Simulation summary

Within SCAN, Br₆Cs₂Mo (No. 225) is found to have a total magnetic moment per formula unit of 2.00 μB. O₆Sb₂W (No. 4) was studied in r²SCAN, where its total magnetic moment per formula unit equals 0.00 μB. Within r²SCAN, KCr3S5 (C2/m) is found to have a total magnetic moment per formula unit of 0.00 μB. MnGe (P6/mmm) was studied in optB88-vdW+SOC, where its total magnetic moment per formula unit equals 1.93 μB. Within r²SCAN, AlPdTm (No. 62) (remark: 4f moments left out) is found to have a total magnetic moment per formula unit of 0.00 μB. MnZn2Ga (P4/mmm) was studied in r²SCAN (remark: the magnetic order is undecided), where its total magnetic moment per formula unit equals 3.1 μB. Within r2SCAN+rVV10, CrHo₂O₂S₄ (No. 2) (remark: 4f moments left out; the magnetic order is undecided) is found to have a total magnetic moment per formula unit of 2.67 μB. PtCo7 (P-6m2) was studied in HSE06, where its total magnetic moment per formula unit equals 14.17 μB. Within r²SCAN, Pr₂Sn₄Zn (No. 62) (remark: 4f moments left out) is found to have a total magnetic moment per formula unit of 0.00 μB. Within r²SCAN, Mg₂Pt₉W (No. 123) is found to have a total magnetic moment per formula unit of 0.00 μB. Within r²SCAN, Ba3BiO (Pm-3m) is found to have a total magnetic moment per formula unit of 0.00 μB. Within r²SCAN, Co₅Pt (No. 189) is found to have a total magnetic moment per formula unit of 9.54 μB. TaB (Cmcm) was studied in PBE, where its total magnetic moment per formula unit equals 0.00 μB. AgCuNi₂ (No. 225) was studied in PBEsol, where its total magnetic moment per formula unit equals 0.39 μB. Co₃Ge₂Nb (No. 194) was studied in r²SCAN, where its total magnetic moment per formula unit equals 0.46 μB. Within r2SCAN+U+rVV10, InVCl3 (P63/mmc) is found to have a total magnetic moment per formula unit of 0.00 μB. Hg3SiO2F6 (P-3m1) was studied in r2SCAN+D4, where its total magnetic moment per formula unit equals 0.00 μB. AlBaSi (No. 198) was studied in r²SCAN, where its total magnetic moment per formula unit equals 0.00 μB. Within r2SCAN+rVV10, CoCsS₃Tm (No. 63) (remark: 4f moments left out) is found to have a total magnetic moment per formula unit of 0.00 μB. Sc11ThN12 (P4/mmm) was studied in r²SCAN, where its total magnetic moment per formula unit equals 0.00 μB. Within r2SCAN+rVV10, InNb₄Zr₂ (No. 129) is found to have a total magnetic moment per formula unit of 0.00 μB. Ag2CdSiS4 (Pc) was studied in r²SCAN, where its total magnetic moment per formula unit equals 0.00 μB. Within PBEsol+SOC, CdNiO₂ (No. 47) is found to have a total magnetic moment per formula unit of 0.00 μB. GdRh₂ (No. 227) was studied in PBEsol, where its total magnetic moment per formula unit equals 7.00 μB. SnRu2O2Cl4 (C2/m) was studied in r²SCAN, where its total magnetic moment per formula unit equals 2.00 μB. Within optB88-vdW, AuNb₃ (No. 223) is found to have a total magnetic moment per formula unit of 0.00 μB. Within r²SCAN, CGd₂I (No. 194) is found to have a total magnetic moment per formula unit of 14.78 μB. Within r²SCAN, CrGaI₂S₂ (No. 25) (remark: another spin order may be lower) is found to have a total magnetic moment per formula unit of 3.0 μB. Within r2SCAN+rVV10, Cu3GaTe4 (I-42m) is found to have a total magnetic moment per formula unit of 0.00 μB. Ba₂MoO₆Zr (No. 123) was studied in r2SCAN+U, where its total magnetic moment per formula unit equals 0.00 μB. SrHBr (P4/nmm) was studied in HSE06+D3, where its total magnetic moment per formula unit equals 0.00 μB. CdO₆PbTe (No. 149) was studied in r²SCAN, where its total magnetic moment per formula unit equals 0.00 μB.